Computed values

## monoclinic SrLaMgTaO6 (space group P21)
DFT-r2SCAN results
modulus of rigidity (G): 84 GPa
modulus of elasticity: 212 GPa

## trigonal La2Pt4InSn (space group P-3m1)
DFT-r2SCAN results
modulus of rigidity (G): 35.9 GPa
modulus of elasticity: 97.0 GPa
Poisson's coefficient ν: 0.35
crystallographic density D_x: 12.1 g/cm³
modulus of hydrostatic compression: 105 GPa
universal elastic anisotropy (A_U): 0.18